DFT results

Compound & Space group & Method & Volume of the conventional unit cell [Å³] & Number of atoms in the cell \\
\hline
strontium lead oxide (Sr$_{3}$PbO$_{4}$) & Amm2 & DFT (LDA) & 264.1 & 16 \\